r2SCAN+rVV10, harmonic run on BiSb3Se6 (space group P21/m) finished: ratio of the upper to the lower edge of the first phononic band gap (r2SCAN with van der Waals correction, 1 if gapless) = 1, DFT-r2SCAN zero point energy = 21.0 meV per atom, harmonic vibrational entropy at 298 K from r2SCAN = 440 J/(mol K)
PBEsol+DMFT run on Ru2Co2Ni (space group P2/m) finished: Sommerfeld coefficient = 63.20 mJ/(mol K²)
PBEsol+DMFT run on Fe7Sn (space group I4/mmm), cell parameters taken from Fe7Ge finished: Sommerfeld coefficient = 147.76 mJ/(mol K²)
r2SCAN run on TaFe4Au (space group F-43m) finished: E above hull = 29 meV per atom, cohesive energy = 5.03 eV atom⁻¹, Fermi-level density of states = 1.15 per eV per atom, unrenormalized Sommerfeld coefficient γ0 = 16.32 mJ/(mol K²), mass density = 12.39 g/cm^3, E_form (SOC) = -0.033 eV atom⁻¹
r2SCAN+rVV10 run on PdSn4S3 (space group Pm) finished: E above hull = 87 meV per atom, cohesive energy = 3.88 eV atom⁻¹, Fermi-level density of states = 0.16 per eV per atom, unrenormalized Sommerfeld coefficient γ0 = 2.96 mJ/(mol K²), mass density = 6.16 g/cm^3, E_form (SOC) = -0.428 eV atom⁻¹
r2SCAN run on Ag2InSn2 (space group P-1) finished: E above hull = 127 meV per atom, cohesive energy = 2.84 eV atom⁻¹, Fermi-level density of states = 0.30 per eV per atom, unrenormalized Sommerfeld coefficient γ0 = 3.50 mJ/(mol K²), mass density = 7.99 g/cm^3, E_form (SOC) = 0.095 eV atom⁻¹
PBEsol+DMFT run on Ir4Co (space group I4/m), (110) surface, 12.6 Å film finished: Sommerfeld coefficient = 23.450 mJ/(mol K²)
PBEsol+DMFT run on CuCo4Ni3 (space group C2/m) finished: Sommerfeld coefficient = 149.76 mJ/(mol K²)
r2SCAN run on AgGa6 (space group P4/mmm) finished: E above hull = 111 meV per atom, cohesive energy = 2.74 eV atom⁻¹, Fermi-level density of states = 0.33 per eV per atom, unrenormalized Sommerfeld coefficient γ0 = 5.39 mJ/(mol K²), mass density = 6.87 g/cm^3
r2SCAN run on iron diantimonide (FeSb2) (space group Pnnm) finished: E above hull = 74 meV per atom, cohesive energy = 3.18 eV atom⁻¹, Fermi-level density of states = 0.17 per eV per atom, unrenormalized Sommerfeld coefficient γ0 = 1.23 mJ/(mol K²), mass density = 7.87 g/cm^3, E_form (SOC) = 0.076 eV atom⁻¹ [measured: density = 8.27 g/cm³ (seinajokite, marcasite type), formation enthalpy = -15.1 kJ/mol (298 K)]
r2SCAN, harmonic, at constant volume run on MgBe2S3 (space group Imm2) finished: isochoric heat capacity at 298 K from r2SCAN harmonic lattice dynamics = 117.6 J/(mol K)
r2SCAN+rVV10 run on amorphous Ge48S37Se15 (remark: a learned potential made the glass) finished: phonon contribution to the entropy at 300 K = 4.20 k_B per atom, zero-point energy (ZPE) = 33.7 meV per atom
r2SCAN run on CaY2Pd3Al3 (space group Amm2) finished: E above hull = 37 meV per atom, cohesive energy = 4.54 eV atom⁻¹, Fermi-level density of states = 0.58 per eV per atom, unrenormalized Sommerfeld coefficient γ0 = 12.24 mJ/(mol K²), mass density = 5.71 g/cm^3
r2SCAN+rVV10, harmonic run on MgSnS2 (space group Pnma) finished: ratio of the frequencies just above and just below the lowest phonon gap in r2SCAN (1 for a gapless spectrum) = 1, DFT-r2SCAN zero point energy = 36.5 meV per atom, harmonic vibrational entropy at 298 K from r2SCAN = 129.6 J/(mol K)
PBEsol+DMFT run on Y2TaCo2 (space group Immm) finished: Sommerfeld coefficient = 13.140 mJ/(mol K²)
r2SCAN+rVV10 run on BaY2Te4 (space group Cmcm) finished: isochoric heat capacity CV at T = 50 K = 92.4 J/(mol K), isochoric heat capacity CV at T = 100 K = 143.5 J/(mol K), isochoric heat capacity CV at T = 200 K = 165.9 J/(mol K), isochoric heat capacity CV at T = 298 K = 170.8 J/(mol K), isochoric heat capacity CV at T = 600 K = 173.6 J/(mol K), isochoric heat capacity CV at T = 1000 K = 174.3 J/(mol K)
r2SCAN run on NaCu2SnF8 (space group Cmmm) finished: E above hull = 78 meV per atom, cohesive energy = 3.87 eV atom⁻¹, Fermi-level density of states = 0.31 per eV per atom, unrenormalized Sommerfeld coefficient γ0 = 8.8 mJ/(mol K²), mass density = 4.40 g/cm^3, E_form (SOC) = -2.272 eV atom⁻¹
r2SCAN run on Zr6AuBi2 (space group P-62m) finished: E above hull = 0.0 meV per atom, cohesive energy = 5.14 eV atom⁻¹, Fermi-level density of states = 0.63 per eV per atom, unrenormalized Sommerfeld coefficient γ0 = 13.23 mJ/(mol K²), mass density = 9.29 g/cm^3, E_form (SOC) = -0.456 eV atom⁻¹
r2SCAN run on VPd2Cu2 (space group C2/m) finished: E above hull = 41 meV per atom, cohesive energy = 4.28 eV atom⁻¹, Fermi-level density of states = 0.39 per eV per atom, unrenormalized Sommerfeld coefficient γ0 = 4.55 mJ/(mol K²), mass density = 9.75 g/cm^3
r2SCAN run on RhPd2Ag (space group P4/mmm) finished: E above hull = 65 meV per atom, cohesive energy = 4.10 eV atom⁻¹, Fermi-level density of states = 0.52 per eV per atom, unrenormalized Sommerfeld coefficient γ0 = 4.92 mJ/(mol K²), mass density = 11.51 g/cm^3
r2SCAN run on BaNbO2N (space group P4mm) finished: isochoric heat capacity CV at T = 50 K = 20.0 J/(mol K), isochoric heat capacity CV at T = 100 K = 48.5 J/(mol K), isochoric heat capacity CV at T = 200 K = 83.5 J/(mol K), isochoric heat capacity CV at T = 298 K = 100.0 J/(mol K), isochoric heat capacity CV at T = 600 K = 116.5 J/(mol K), isochoric heat capacity CV at T = 1000 K = 121.5 J/(mol K)
PBEsol+DMFT run on TaMoB2 (space group Amm2) finished: Sommerfeld coefficient = 3.932 mJ/(mol K²)
PBEsol+DMFT run on PdCoNi4 (space group Pmmm) finished: Sommerfeld coefficient = 131.70 mJ/(mol K²)
r2SCAN run on FePt7Cu4 (space group C2/m) finished: E above hull = 45 meV per atom, cohesive energy = 5.18 eV atom⁻¹, Fermi-level density of states = 0.53 per eV per atom, unrenormalized Sommerfeld coefficient γ0 = 14.9 mJ/(mol K²), mass density = 16.62 g/cm^3, E_form (SOC) = -0.164 eV atom⁻¹
r2SCAN, harmonic run on Cr6O11 (space group P-1), element: O finished: ratio of the frequencies just above and just below the lowest phonon gap in r2SCAN (1 for a gapless spectrum) = 1, DFT-r2SCAN zero point energy = 76.8 meV per atom, harmonic vibrational entropy at 298 K from r2SCAN = 235 J/(mol K), O phonon band center from r2SCAN = 468 cm^-1, r²SCAN average force constant of oxygen = 222 N/m, RMS displacement of O along one axis at 0 K (r2SCAN) = 0.0506 Å
r2SCAN run on Cd4OS3 (space group Pmn21) finished: isochoric heat capacity CV at T = 50 K = 67.2 J/(mol K), isochoric heat capacity CV at T = 100 K = 115.2 J/(mol K), isochoric heat capacity CV at T = 200 K = 164.8 J/(mol K), isochoric heat capacity CV at T = 298 K = 181.6 J/(mol K), isochoric heat capacity CV at T = 600 K = 194.4 J/(mol K), isochoric heat capacity CV at T = 1000 K = 197.6 J/(mol K)
PET-MAD, harmonic, on a structure that the potential relaxed and DFT didn't run on BiGa3O6 (space group Cmc2_1) finished: ω_upper/ω_lower of the lowest phonon gap (MLIP, 1 if none) = 1.03, MLIP zero-point energy E_ZPE = 66.0 meV per atom, vibrational entropy at 298 K by a learned potential = 205 J/(mol K)
r2SCAN, harmonic, at constant volume run on sodalite-type Ca4Al6O12Te finished: isochoric heat capacity at 298 K from r2SCAN harmonic lattice dynamics = 407 J/(mol K)
r2SCAN run on NiPd6In5 (space group Immm) finished: E above hull = 67 meV per atom, cohesive energy = 3.90 eV atom⁻¹, Fermi-level density of states = 0.39 per eV per atom, unrenormalized Sommerfeld coefficient γ0 = 11.2 mJ/(mol K²), mass density = 10.55 g/cm^3
r2SCAN run on MnRhPdZn (space group F-43m) finished: E above hull = 12 meV per atom, cohesive energy = 4.08 eV atom⁻¹, Fermi-level density of states = 0.26 per eV per atom, unrenormalized Sommerfeld coefficient γ0 = 2.48 mJ/(mol K²), mass density = 9.80 g/cm^3
PBEsol+DMFT run on Ti2Se3 (space group R-3m) finished: Sommerfeld coefficient = 8.745 mJ/(mol K²)
r2SCAN, quasi-harmonic to first order, at constant pressure, with the electrons' part, if any run on rock-salt MnN (space group Fm-3m) finished: constant-pressure heat capacity Cp at 300 K computed with the r2SCAN functional = 41.6 J/(mol K)